{"formula": "InAsS4", "sg": "I-4", "case": "at 300 K", "xc": "r2SCAN+rVV10", "median free path of the heat carriers [nm]": 33, "thermal-conductivity-weighted median phonon group velocity [km s⁻¹]": 1.9, "median lifetime of heat-carrying phonons [ps]": 15}
{"formula": "NaAlSnTe3Se", "sg": "P1", "xc": "DFT (LDA)", "E_form [eV atom⁻¹]": -0.47}
{"formula": "Ti2VC", "sg": "P63/mmc", "xc": "r2SCAN+D3(BJ)", "volume per atom [Å³/atom]": 13.0}
{"formula": "tetragonal BaSrCu2Se2F2", "sg": "P4mm", "xc": "DFT-r2SCAN", "largest linear electro-optic coefficient [pm/V]": 1.75, "(n³r)_max [pm/V]": 25.8, "highest n³r normalized by the relative permittivity in the field direction [pm/V]": 2.17}
{"formula": "monoclinic LiCo2O4", "sg": "P2/m", "xc": "r2SCAN+U", "zz component of the Li electric-field-gradient tensor in its principal axis system [×10²¹ V/m²]": 0.053, "lithium electric field gradient (EFG) asymmetry parameter": 0.53, "Li quadrupolar coupling magnitude [MHz]": 0.052, "highest-frequency Li NQR line [MHz]": 0.027}
{"formula": "monoclinic Ge2SiO6", "sg": "C2/c", "case": "electron transport", "xc": "r2SCAN + spin-orbit coupling", "thermopower at 900 K for a doping level of 1e+18 cm⁻³ [μV/K]": -548, "thermopower at 900 K for a doping level of 1e+19 cm⁻³ [μV/K]": -351, "thermopower at 900 K for a doping level of 1e+20 cm⁻³ [μV/K]": -167}
{"formula": "trigonal Cs4Au6S5", "sg": "P31m", "xc": "r2SCAN+rVV10", "energy above the hull (EAH) [meV per atom]": 0.0, "cohesive energy [eV atom⁻¹]": 3.50, "calculated density [g/cm³]": 6.59, "E_form (SOC) [eV atom⁻¹]": -0.729}
{"formula": "cubic CsRbKBi", "sg": "F-43m", "xc": "r2SCAN+rVV10", "theoretical minimum direct band gap [eV]": 1.04, "theoretical fundamental gap including spin–orbit effects [eV]": 0.61}